Na2Ni2(SO4)3 in No. 15
functional: r2SCAN+U
cell volume: 938.6 Å³
number of formula units Z: 4

Ta3NbSi4C8 in No. 119
functional: PET-OMat-S (machine-learned potential)
cell volume: 397.6 Å³
number of formula units Z: 2
volume per atom: 12.42 Å³